r2SCAN run on La6ZnIn (I4/mmm) finished: energy above hull = 28 meV/atom, cohesive energy = 3.69 eV/atom, states at Fermi level = 0.78 per eV per atom, unenhanced Sommerfeld coefficient = 14.72 mJ/(mol K²), density = 6.17 g/cm³
r2SCAN run on SrCu₃In₃ (Pmmn) finished: energy above hull = 71 meV/atom, cohesive energy = 3.18 eV/atom, states at Fermi level = 0.31 per eV per atom, unenhanced Sommerfeld coefficient = 5.11 mJ/(mol K²), density = 7.26 g/cm³
r2SCAN run on TiVCAs (P-3m1) finished: energy above hull = 0.0 meV/atom, cohesive energy = 5.80 eV/atom, states at Fermi level = 0.25 per eV per atom, unenhanced Sommerfeld coefficient = 2.36 mJ/(mol K²), density = 6.19 g/cm³
r2SCAN run on SrPd4Sn2 (P42/mnm) finished: energy above hull = 73 meV/atom, cohesive energy = 4.14 eV/atom, states at Fermi level = 0.56 per eV per atom, unenhanced Sommerfeld coefficient = 9.31 mJ/(mol K²), density = 8.85 g/cm³, formation energy with spin-orbit coupling = -0.602 eV/atom
r2SCAN+rVV10 run on AuAsSe (Cm) finished: energy above hull = 43 meV/atom, cohesive energy = 3.25 eV/atom, states at Fermi level = 0.16 per eV per atom, unenhanced Sommerfeld coefficient = 1.14 mJ/(mol K²), density = 8.66 g/cm³, formation energy with spin-orbit coupling = -0.066 eV/atom
r2SCAN run on Ni₃Pt (P4/mmm) finished: energy above hull = 69 meV/atom, cohesive energy = 4.93 eV/atom, states at Fermi level = 1.34 per eV per atom, unenhanced Sommerfeld coefficient = 12.64 mJ/(mol K²), density = 12.95 g/cm³, formation energy with spin-orbit coupling = -0.019 eV/atom
r2SCAN+U, quasi-harmonic to first order, at constant pressure, with the electrons' part, if any run on CaTi₂O₄ (Cmcm) finished: heat capacity at constant pressure at 300 K by r2SCAN+U = 137.2 J/(mol K)
PBEsol+DMFT run on Sc₂PdSb₃ (P-4m2) finished: electronic heat capacity coefficient γ = 7.962 mJ/(mol K²)